Simulation summary

At the GW (G0W0 from r2SCAN) level, InGaAs2 in I-42d shows a computed lowest direct bandgap of 0.86 eV, a renormalisation factor Z at the valence-band maximum of 0.75, a QP renormalization factor Z<sub>CBM</sub> of 0.76, a computed band gap including spin-orbit coupling of 0.76 eV and a computed minimum vertical band gap in the presence of SOC of 0.76 eV. In the lab, Ga0.5In0.5As (alloy) shows a band gap of 0.8 eV (polycrystal, 100 K, direct, n = 5e16 to 2.5e18 cm-3, photoconductivity). In the lab, Ga0.5In0.5As (alloy, F-43m) shows a band gap of 0.72 eV (polycrystal, 300 K, direct, n = 5e16 to 2.5e18 cm-3, photoconductivity).

At the DFT-r2SCAN level, SrNi<sub>4</sub>Ga<sub>6</sub> in P-6m2 shows an Im ε<sub>inter</sub> at ħω = 0.5 eV of 71, an Im ε<sub>inter</sub> at ħω = 0.75 eV of 77, an Im ε<sub>inter</sub> at ħω = 1 eV of 46, an Im ε<sub>inter</sub> at ħω = 1.25 eV of 35, an Im ε<sub>inter</sub> at ħω = 1.5 eV of 26 and an Im ε<sub>inter</sub> at ħω = 2 eV of 18.

According to DFT-r2SCAN, AgSeF<sub>6</sub> in P312 has an elastic modulus c<sub>11</sub> of 37.0 GPa, an elastic modulus c<sub>12</sub> of 21.8 GPa, an elastic modulus c<sub>13</sub> of 30.8 GPa, an elastic modulus c<sub>33</sub> of 56.4 GPa, an elastic modulus c<sub>44</sub> of 11.8 GPa and an elastic modulus c<sub>15</sub> of 6.2 GPa.

At the DFT-r2SCAN level, NbVSnC in P-3m1 shows a D(E<sub>F</sub>) with spin-orbit interaction of 0.52 per eV per atom.

At the DFT-r2SCAN level, CoCr<sub>2</sub>Se<sub>4</sub> in C2/m (at 300 K) shows an intragranular κ<sub>lat</sub> along the a axis (grain size 100 nm) of 1.9 W m⁻¹ K⁻¹, an intragranular κ<sub>lat</sub> along the b axis (grain size 100 nm) of 3.1 W m⁻¹ K⁻¹ and a phonon thermal conductivity in the c direction inside one 100 nm grain of 2.8 W m⁻¹ K⁻¹.

According to r2SCAN+rVV10 with HSE06 band edges, N on S's site in GaS in P-6m2 (site 2i at 2/3 1/3 0.15, in the growth that favours it most) has a defect formation energy at mid-gap of 1.48 eV.

At the DFT-r2SCAN level, LiZnPdF<sub>6</sub> in P4<sub>2</sub>nm shows an ab-plane hole mass of 40 mₑ.

At the DFT-HSE06 level, the (1 0 0) surface of PbIn<sub>2</sub>S<sub>4</sub> in Pnma (S-terminated, with In beneath, from the bulk band edges) shows a surface ionization potential of 6.95 eV.

At the r2SCAN+U shifted to the HSE06 gap level, BaSr<sub>2</sub>CoO<sub>5</sub> in I4/mcm shows a long-wavelength refractive index of 2.14, an electronic part of the relative permittivity (ε<sub>el</sub>) of 4.58, an optical constant n at 589 nm of 2.51, a long-wavelength Δn of 0.166, a Δn(589 nm) of 0.333 and a direct absorption onset at α = 1 μm⁻¹ of 1.89 eV.

According to r2SCAN + spin-orbit coupling, Rb<sub>2</sub>LiGa<sub>3</sub>F<sub>12</sub> in R-3m has a magnitude of the valence-band spin splitting of 0.00 meV, a spin-splitting coefficient α<sub>VB</sub> of 0.00 eV Å, a SOC-induced conduction-band spin splitting of 0.00 meV and a conduction-band spin-splitting constant α of 0.00 eV Å.

According to DFT-r2SCAN, Pd<sub>12</sub>In<sub>3</sub>Bi in P4/mmm has a free-carrier plasma energy without interband screening of 3.55 eV, a smallest principal value of unscreened ħω_p of 3.00 eV, a plasmonic quality factor −ε<sub>1</sub>/ε<sub>2</sub> at 633 nm of 0.29, a solar absorptivity of the opaque material of 36 %, a visible transmittance T<sub>vis</sub> at a film thickness of 10 nm of 18 % and a spectral extent of optical hyperbolicity of 0.00 eV.

According to r2SCAN+rVV10, Ac2NSBr in C2/m has an average Bader volume per Ac atom of 25.4 Å3, an average Bader volume per N atom of 19.9 Å3, an average Bader volume per S atom of 30.8 Å3 and an average Bader volume per Br atom of 39.0 Å3.

According to DFT-r2SCAN, Mg<sub>3</sub>Pd<sub>7</sub>P<sub>2</sub> in Cmmm has a reflectance (λ = 450 nm) of 56 %, a reflectance (λ = 550 nm) of 62 %, a reflectance (λ = 633 nm) of 64 % and a reflectance (λ = 650 nm) of 64 %.

At the r2SCAN+rVV10 level, CdSbP in C2 shows an EFG tensor eigenvalue V<sub>zz</sub> for Sb of -24.0 ×10²¹ V/m², a Sb quadrupolar asymmetry parameter η<sub>Q</sub> of 0.84, an unsigned quadrupole coupling constant (QCC) of Sb of 315 MHz, a highest Sb NQR frequency of 85.5 MHz, an EFG tensor eigenvalue V<sub>zz</sub> for P of 5.58 ×10²¹ V/m² and a P quadrupolar asymmetry parameter η<sub>Q</sub> of 0.62.

According to BEEF-vdW, Y4Cd4AlGa3 in Imm2 has an average DOS within approximately ±0.4 eV of the Fermi level of 0.572 states/eV per atom.

According to HSE06 + spin-orbit coupling, holes in Sr2SnSe3 in Immm has a Seebeck coefficient α for a doping density of 1e+18/cm³ at 900 K of 702 uV/K, a Seebeck coefficient α for a doping density of 1e+19/cm³ at 900 K of 504 uV/K, a Seebeck coefficient α for a doping density of 1e+20/cm³ at 900 K of 305 uV/K and a Seebeck coefficient α for a doping density of 1e+21/cm³ at 900 K of 97 uV/K.

At the r2SCAN with HSE06 band edges level, a C-on-O substitution (C<sub>O</sub>) in Ag<sub>6</sub>Mo<sub>10</sub>O<sub>33</sub> in P-1 (site 2i at 0.19 0.18 0.52, in equilibrium with the phases into which the crystal would decompose) shows a charge-state +2 formation energy (E<sub>F</sub> at the VB maximum) of 3.98 eV, a charge-state +1 formation energy (E<sub>F</sub> at the VB maximum) of 5.61 eV, a charge-state -1 formation energy (E<sub>F</sub> at the VB maximum) of 10.10 eV and a charge-state -2 formation energy (E<sub>F</sub> at the VB maximum) of 11.95 eV.

According to DFT-r2SCAN, LaRh2Pd3 in Cmmm has a La 5d electron count per atom (filled states) of 1.9, an E<sub>F</sub>-referenced center of mass of the occupied La 5d partial DOS of -2.60 eV, a La 4f electron count per atom (filled states) of 0.2, an E<sub>F</sub>-referenced center of mass of the occupied La 4f partial DOS of -2.00 eV, a Rh 4d electron count per atom (filled states) of 8.3 and an E<sub>F</sub>-referenced center of mass of the occupied Rh 4d partial DOS of -2.17 eV.

According to DFT-r2SCAN, V<sub>2</sub>Ni<sub>3</sub>Pt<sub>4</sub> in C2/m (remark: metallic, and in good metals electrons carry most of the heat) has a K/μ of 2.39, a longitudinal acoustic velocity of 5.19 km/s, a v<sub>t</sub> of 2.69 km/s, a Debye velocity of 3.01 km/s, a Debye temperature θ<sub>D</sub> of 380 K and a minimum lattice thermal conductivity κ<sub>min</sub> of 1.1 W m⁻¹ K⁻¹.

At the HSE12s level, Ba2Ca8ZnCd in I4/mmm shows a computed band-gap energy of 0.00 eV.

At the DFT-r2SCAN level, CoNiRhPt in I-4m2 shows a real permittivity ε′ at 633 nm of -17 and an absorptive part ε<sub>2</sub> of the complex permittivity for 633 nm light of 32.

At the DFT-r2SCAN level, CeSc<sub>3</sub>S<sub>6</sub> in P2<sub>1</sub>/m shows an energy above hull (E<sub>hull</sub>) of 22 meV atom⁻¹, a cohesive energy (E<sub>coh</sub>) of 5.62 eV/atom and a D<sub>calc</sub> of 3.70 g/cc.

At the GW (G0W0 from r2SCAN) level, MoF<sub>3</sub> in R-3c shows a computed band-gap energy of 5.03 eV.

According to DFT-HSE06, an O interstitial defect complexed with a F interstitial defect (O<sub>i</sub>–F<sub>i</sub>) in zinc blende Si<sub>0.5</sub>Ge<sub>0.5</sub> (an ordered alloy) has a metastable transition level ε(1+/0) measured from the VBM of 0.66 eV, a metastable transition level ε(1+/0) measured down from the CBM of 0.43 eV, a metastable transition level ε(0/1-) measured from the VBM of 0.20 eV and a metastable transition level ε(0/1-) measured down from the CBM of 0.90 eV.

According to DFT-r2SCAN, BeSe in P6<sub>3</sub>/mmc has an average QTAIM charge of Be of 1.63 e and an average QTAIM charge of Se of -1.63 e.

At the DFT-r2SCAN level, BaMgPtAl in R3m shows a visible transmittance T<sub>vis</sub> at a film thickness of 10 nm of 52 %, a spectral extent of optical hyperbolicity of 0.07 eV and an avg. Im ε<sub>inter</sub> for λ from 800 to 2500 nm of 22.

At the DFT-r2SCAN level, LaAu<sub>2</sub>Sn in Fm-3m shows a reflectance (λ = 450 nm) of 37 %, a reflectance (λ = 550 nm) of 62 %, a reflectance (λ = 633 nm) of 68 % and a reflectance (λ = 650 nm) of 69 %.

At the r2SCAN+U level, UTaO5 in P2221 shows an E<sub>form</sub> of -3.34 eV/atom.

According to DFT-r2SCAN, Sc2IrGa in Fm-3m has a CIELAB lightness L* of 63, an a* (CIELAB colour) of 13, a CIELAB b* of -8 and a chroma C* of 15.

At the r2SCAN+rVV10 level, UV2Se6 in C2/m shows a partial DOS of U 6d states at E<sub>F</sub> per eV and U atom of 0.066, a partial DOS of U 5f states at E<sub>F</sub> per eV and U atom of 0.45, a partial DOS of V 3d states at E<sub>F</sub> per eV and V atom of 1.82 and a partial DOS of Se 4p states at E<sub>F</sub> per eV and Se atom of 0.13.

According to r2SCAN+rVV10, V2P4S13 in P-1 has an average phonon frequency of the V atoms of 221 cm-1, an average phonon frequency of the P atoms of 397 cm-1 and an average phonon frequency of the S atoms of 252 cm-1.

According to r2SCAN+U, CoAlF5 in C2/m has an E<sub>form</sub> of -3.18 eV/atom.